Computed values

When La4RhGa in C2/c is calculated with r2SCAN meta-GGA, the net magnetic moment μ is 0.0 Bohr magnetons per atom.

We ran r2SCAN meta-GGA on AgSr5Ba in P21/m, monoclinic and found that its formation enthalpy is 0.0 eV atom⁻¹.

When Mg2NbPd8 in C2/m is calculated with r2SCAN meta-GGA, the absorption cross section per particle volume (C_abs/V) for a small sphere immersed in water, 400 to 700 nm is 11 μm²/μm³ and the absorption cross section per particle volume (C_abs/V) for a small sphere immersed in water, 700 to 1350 nm is 3.8 μm²/μm³.

We ran r²SCAN+rVV10 on C13H17BO3 in P-1 and found that its C11 is 16.1 GPa, its C12 is 2.0 GPa, its C13 is 4.4 GPa, its C22 is 20.3 GPa, its C23 is 7.9 GPa and its C33 is 13.5 GPa.

When Si5C3Ge2 in I-4m2, tetragonal (-1.6% equibiaxial strain in (001)) is calculated with r²SCAN-L (remark: doubtful), the strain energy is 3.984 meV per atom.

We ran r²SCAN shifted to the HSE06 gap on Ac2LiSbO6 in C2/m, monoclinic and found that its direct absorption onset at α = 1 μm⁻¹ is 6.01 eV, its calculated excess of the optical onset over the energy gap is 0.36 eV, its direct absorption onset at α = 10 μm⁻¹ is 6.40 eV, its α_dir(589 nm) is 0.00 per μm and its ideal PCE at 0.5 μm absorber thickness (direct transitions only) is 0.0 %.

We ran HSE06 hybrid DFT on a H interstitial defect (H_{i}) in Bi3AcS6 in P21/m, monoclinic and found that its transition level (+1/−1) above E_v is 1.64 eV and its transition level (+1/−1) below E_c is 0.40 eV.

When KCoIrCl6 in C2 is calculated with r²SCAN+U+rVV10, the electron occupation of the 3p subshell per chlorine atom is 5.5 and the Cl 3p-band center vs. VBM (occupied states) is -3.24 eV.

We ran r2SCAN meta-GGA on AlLa4 in C2/m, monoclinic and found that its worst-axis resistivity scaling figure of merit ρ_0 × λ is 36.1 ×10⁻¹⁶ Ω m² and its spin polarisation of the current is -2 %.

When SnIn in P4/mmm, tetragonal is calculated with DFT (PBEsol), the lowest zone-center optical phonon frequency (negative if imaginary) is 26.21 cm^-1.

We ran r²SCAN+U on InFeBa2O5 in Cmc21, orthorhombic and found that its band gap pressure coefficient is 19.2 meV/GPa, its calculated band-gap deformation potential dE_g/d ln V is -1.54 eV, its calculated change in the smallest direct energy gap per unit volumetric strain is -1.40 eV, its fractional change in magnetic moment per fractional change in volume is 0.04 and its bulk modulus (K) is 80.1 GPa.

We ran r2SCAN meta-GGA on HfBaTe2 in Pmmn, orthorhombic (remark: the magnetic order is undecided) and found that its largest atom-resolved magnetic moment is 0.14 μ_B, its J_s is 0.02 T and its absolute value of the spin polarization at E_F is 42 %.